Computed values

Within r2SCAN+rVV10, NaOCN (R3m) is found to have a unit cell volume (hexagonal axes, 12 atoms) of 162.8 Å³.
SrZn₂AlSi (I4mm) was studied in PET-OMat-S (machine-learned potential), where its unit cell volume equals 202.8 Å³ and its number of formula units Z equals 2.
Within DFT-LDA, galena (PbS) (Fm-3m) is found to have a unit cell volume (8 atoms) of 200.8 Å³.
Within GGA-PBEsol, Pb₂YNbO₆ (C2/m) is found to have a unit cell volume of 281.9 Å³ and a number of atoms in the cell of 20.
Within DFT-LDA, Rb₂LiBi (Cmcm) is found to have a unit cell volume of 602.0 Å³ and a number of formula units Z of 4.
Within SCAN, YSc₃AlN₅ (Cm) is found to have a unit cell volume of 231.8 Å³ and a number of atoms in the cell of 20.
Mn2FeNi3 (Pmmm) was studied in MEAM (force field), where its unit cell volume equals 69.80 Å³ and its number of atoms in the cell equals 6.
Within r²SCAN, YbAuSb (P6₃mc) is found to have a unit cell volume (Z = 2) of 144.5 Å³.
Within MACE-MPA-0+D3(BJ) (machine-learned potential), Sr4Zn2N2AsP (Pm) is found to have a unit cell volume (10 atoms) of 212.4 Å³.
Within r²SCAN, AuInO₂ (R3̄m) is found to have a unit cell volume (hexagonal axes) of 177.8 Å³, a number of formula units Z of 3 and a volume per atom of 14.82 Å³.
Within HSEsol, chalcopyrite AgGaSe₂ (I4̄2d) is found to have a unit cell volume (Z = 4) of 386.2 Å³ and a volume per atom of 24.14 Å³.
Within r2SCAN+D3(BJ), Pd₂Ag₂Al (I4/mmm) is found to have a unit cell volume of 151.9 Å³, a number of formula units Z of 2 and a volume per atom of 15.19 Å³.
Within r²SCAN, NiZrVN2 (I4mm) is found to have a unit cell volume (10 atoms) of 110.7 Å³.
Within SevenNet-0 (machine-learned potential), CoO (P4₂/mmc) is found to have a unit cell volume (4 atoms) of 47.71 Å³.
HfPtGe₂ (P4/nmm) was studied in PET-OMat-S (machine-learned potential), where its unit cell volume (8 atoms) equals 139.2 Å³.
Cd₄BeS₄Se (R3m) was studied in SG4, where its unit cell volume (hexagonal axes, 30 atoms) equals 696.9 Å³.